Simulation summary

According to Boltzmann equation in r²SCAN, CsSr2I5 (P21/c) has a share of the lattice thermal conductivity that is tunnelling between modes at 300 K by the Boltzmann equation in r2SCAN of 50.39 %, a ratio of the best direction's lattice thermal conductivity to the worst's at 300 K by the Boltzmann equation in r2SCAN of 1.09, a lattice thermal conductivity in its worst direction at 300 K by the Boltzmann equation in r2SCAN of 0.30 W/(m K), a mean width of the phonons, as a share of their frequency, at 300 K by the Boltzmann equation in r2SCAN of 7.11 % and a mean lattice thermal conductivity in r2SCAN at 300 K of 0.31 W/(m K).

At the HSE12s level, cubic YSc3O (Pm-3m) (at 0.5 GPa) shows a lowest optical phonon at the zone centre (negative if imaginary) of 110.3 cm⁻¹.

At the r²SCAN+rVV10 with HSE06 band edges level, a Sb self-interstitial (Sb_i) in rhombohedral ordered Ga0.5Al0.5Sb (R3m) (in the growth that favours it most) shows a formation energy with Fermi level in mid gap of 3.49 eV.

According to r²SCAN+rVV10, C12H24B2F8GdNa5O21 (R32) has a quadrupole coupling size (B) of 0.184 MHz and a highest NQR line (B) of 0.092 MHz.

At the r2SCAN level, W5Pt2 (I4/mmm) (no spin) shows a computed band gap of 0.00 eV.

According to r²SCAN+rVV10, orthorhombic BiIn2 (Fmmm) has a states at the Fermi level of 0.42 per eV per atom.

At the r2SCAN level, tetragonal GaAgAu2 (P4/mmm) shows a mean Bader charge (Au) of -0.43 e, a mean Bader charge (Ag) of 0.24 e and a mean Bader charge (Ga) of 0.63 e.

According to r²SCAN+rVV10, a-Ta0.63Ga0.37O2.13 (remark: a learned potential made the glass; this method failed its lab check; its conductivities tend to be low) has a Allen-Feldman thermal conductivity at 300 K of 0.635 W/(m K) and a thermal diffusivity at 300 K of 0.285 mm²/s.

According to PET-OMat-S (machine-learned potential), cubic ordered Mn3Al0.5Ga0.5N (Fm-3m) has a lowest optical phonon at the zone centre (negative if imaginary) of 100.0 cm⁻¹.

At the r2SCAN level, trigonal Li2SiF6 (P321) shows a gap slope with pressure of 116 meV/GPa, a computed gap slope with log volume of -6.10 eV, a computed least direct gap slope with log volume of -6.10 eV and a hydrostatic bulk modulus of 52.5 GPa.

At the r²SCAN+rVV10 level, Rb8Br5Cl3 (R-3m) shows a hole mass (in the ab plane) of 5.5 m_e and a hole mass (along c) of 12 m_e.

At the r2SCAN level, cubic AlMn (Pm-3m) shows a net moment of 1.60 μB per atom.

According to r²SCAN+rVV10, monoclinic VTa2Se2S4 (Cm) has an electron mass (along a) of 2.1 m_e and an electron mass (along b) of 5.6 m_e.

According to r²SCAN+rVV10, F-43m CdTe(110) on P-4m2 AlGaAs2(112) [zincblende (110)] has a work of separation of 0.432 J/m², a shortest distance across of 2.54 Å and an interface dipole of -0.219 eV.

At the r²SCAN+rVV10 level, Fr2KYAt6 (Fm-3m) shows an energy above hull of 45 meV/atom, a density of 5.76 g/cm³ and a formation energy with spin-orbit coupling of -1.308 eV/atom.

At the r2SCAN level, MgRh2Sb (I4/mmm) shows an interband ε2 (3 eV) of 13 and an interband ε2 (5 eV) of 6.0.

According to r²SCAN+rVV10, Sr2CuHfSe5 (Cmc21) has a quadrupole coupling size (Hf) of 979 MHz and a highest NQR line (Hf) of 209 MHz.

At the HSE06 level, monoclinic Rb2Ge2Se5 (P21/c) (remark: doubtful) shows a hole mass (harmonic mean over directions) of 6.042 m_e.

According to HSE06, a N vacancy paired with a substitutional Mn impurity at the Ga site (V_N–Mn_Ga) in wurtzite GaN (P63mc) has a transition level above valence band (0/-1) of 3.08 eV and a transition level below conduction band (0/-1) of 0.12 eV.

At the r²SCAN + SOC level, trigonal Mo2WCl12 (P-31m) shows an orbital moments (spins along c, Mo) of -0.053 μB and an orbital moments (spins along [1 −1 0], Mo) of -0.050 μB.

At the r2SCAN level, tetragonal Ni4BaAs3 (P4/mmm) shows a resistivity times mean free path along worst axis of 74.4 ×10⁻¹⁶ Ω m².

According to r²SCAN+U+rVV10, monoclinic MnCoBr4 (C2/m) has a computed least direct gap of 2.34 eV.

According to r2SCAN, LaZn5 (Cmmm) has a plasma frequency of 4.89 eV, a rms Fermi velocity of 6.67 ×10⁵ m/s, a resistivity times mean free path of 14.7 ×10⁻¹⁶ Ω m², a lowest plasma frequency of 4.54 eV, a highest plasma frequency of 5.47 eV and a resistivity times mean free path along best axis of 12.3 ×10⁻¹⁶ Ω m².

According to r2SCAN, tetragonal NbB2 (I41/amd) has an absorption of a small sphere in water (400 to 700 nm) of 23 μm²/μm³ and an absorption of a small sphere in water (700 to 1350 nm) of 2.1 μm²/μm³.

According to r²SCAN+rVV10, orthorhombic SrGeSe2 (Pmc21) (at 600 K) has a lattice thermal conductivity of 1.2 W/(m K), an isotopically pure lattice thermal conductivity of 1.2 W/(m K), a lattice thermal conductivity in 100 nm grains of 1.1 W/(m K), a lattice thermal diffusivity of 0.75 mm²/s, an isochoric heat capacity of 1.59 MJ/(m³ K) and a heat capacity weighted anharmonic linewidth percent of frequency of 4.5.

According to r2SCAN, orthorhombic WV2Si6 (C222) has an energy of formation of -0.40 eV per atom.

At the r2SCAN level, tetragonal ScAgSiSe4 (I-4) shows an energy of formation of -0.86 eV per atom.

According to r2SCAN, monoclinic HfBaH6 (P2/c) has a mean Bader charge (Ba) of 1.44 e, a mean Bader charge (Hf) of 2.14 e and a mean Bader charge (H) of -0.60 e.

At the r²SCAN+rVV10 level, Fm-3m Ag(100) on Fm-3m Cs2ZrCl6(100), fit 4 shows a shortest distance across of 3.01 Å and an interface dipole of 1.17 eV.

At the a learned potential level, a-Si0.66Al0.27Ti0.07O1.865 shows a density of 2.358 g/cm³, a number density of 68.949 atoms/nm³ and a mean coordination of the cations of 4.087.

According to r2SCAN, rhombohedral CdCa4Se5 (R3m) has a volume of 33.9 Å³ per atom.

At the r2SCAN level, rhombohedral Zr5C3As2 (R-3m) shows a states at the Fermi level of 0.39 per eV per atom.